Simulation summary

| Compound | Symmetry | Method | Result |
|---|---|---|---|
| TiPtCu$_{4}$ | F$\bar{4}$3m, No. 216 | DFT-LDA | unit-cell volume (24 atoms) 291.5 Å³; volume per atom 12.14 Å³ |
| NaLi$_{2}$Se$_{9}$ | Imm2, No. 44 | r²SCAN | unit cell volume 591.0 Å³; number of formula units Z 2; volume per atom 24.62 Å³ |
| Na3GdO2(O2) | P63/mmc | r²SCAN | cell volume V 210.4 Å³; number of atoms in the cell 16 |
| Ge2Si3 | Imm2 | Tersoff (force field) | unit cell volume (20 atoms) 420.4 Å³; volume per atom 21.02 Å³ |